Q: What does r2SCAN with HSE06 band edges give for P vacancy in GaAl2P3 [Cc] (site 4a at 0.37 0.42 0.13) (remark: further charges may be stable)?
A: The full width at half maximum of the emission band at 300 K for hole capture at charge 0 is 0.40 eV.

Q: What does MS-PBEl give for Co3Al [Fm-3m]?
A: The electronic density of states near the Fermi level (within about 0.4 eV) is 0.838 states/eV per atom, the spin polarisation near the Fermi level is -59.56 % and the maximum local spin moment is 1.930 μ_B.

Q: What does DFT (PBEsol) give for CdHg2ZnTe4 [P-4m2] (-2% biaxial strain in the (110) plane)?
A: The E(ε) − E(0) is 3.533 meV/atom and the average in-plane stress (tensile positive) is -0.910 GPa.

Task: estimate the r2SCAN+rVV10 result for BiInO2 [P63/mmc].
Answer: elastic shear modulus 42 GPa and modulus of elasticity 113 GPa

Q: What does r2SCAN+rVV10 give for Cs4Na2BiSb [P-6m2]?
A: The average electron effective mass is 0.18 m0.

Q: What does r2SCAN meta-GGA give for RhZn6 [Fm-3m]?
A: The mean net atomic charge of Rh from Bader analysis is -0.77 e and the mean net atomic charge of Zn from Bader analysis is 0.13 e.

Q: What does r2SCAN meta-GGA give for Tl2SrPb2Se4 [C2/m]?
A: The lowest zone-centre optic mode frequency (negative when imaginary) is 13.90 cm^-1.

Task: estimate the PBEsol+DMFT at 600 K with a fixed double counting, paramagnetic result for Ti9N [R-3m] (double counting: fixed, bands: pbesol, kelvin: 600).
Answer: PM-state E_gap (DMFT) 0.0 eV, DMFT quasiparticle mass enhancement m*/m_b 1.26, γ per formula unit (DMFT) 33.3 mJ/(mol K²), largest long-time local moment (z component, paramagnetic DMFT) 0.23 μ_B and largest unscreened (instantaneous) local moment along one axis within DMFT 1.70 μ_B

Task: estimate the r2SCAN meta-GGA result for a (10-12) slab of Ti3GaC2 [P63/mmc] (terminated by half a layer of Ga2C2, with Ti beneath).
Answer: direction-averaged surface stress (tensile positive) 0.6 N/m

Task: estimate the r2SCAN+U result for CuBe2AlO4 [R-3m].
Answer: net magnetization 0.00 μB per atom

Task: estimate the r2SCAN+rVV10 result for a NbN(100) contact to antimonene monolayer (remark: the sheet didn't stay whole).
Answer: interface distance d 2.857 Å, work function Φ of the contact 3.186 eV and vacuum level change (sheet-covered minus bare surface) 0.731 eV

Task: estimate the r2SCAN+rVV10 result for SrC [C2/m].
Answer: L* (CIELAB colour) 72, a* value 3, CIELAB yellow-blue coordinate b* 50 and C* value in CIELAB color space 51

Q: What does r2SCAN meta-GGA give for ordered In1.5Ga0.5O3 [Ia-3]?
A: The Raman shift of the strongest line is 509 cm^-1, the percentage share of the strongest Raman line in the spectrum's area is 37, the scattering efficiency of the strongest Raman line is 77 ×10⁻⁹ per cm per sr, the total Raman scattering efficiency S is 210 ×10⁻⁹ per cm per sr and the orientationally averaged clamped-ion permittivity is 4.28.

Task: estimate the HSE06 hybrid DFT result for ZrTi2O [Cmmm].
Answer: volume 14.6 Å^3/atom

Task: estimate the r2SCAN meta-GGA result for Sr3H5Cl [Cmcm].
Answer: d_NN(Sr–H) 2.38 Å, H–H nearest-neighbor distance 2.62 Å and d_NN(Sr–Cl) 3.09 Å

Task: estimate the r2SCAN+SOC result for Ti2ZnAl [P4/mmm].
Answer: volume 15.6 Å^3/atom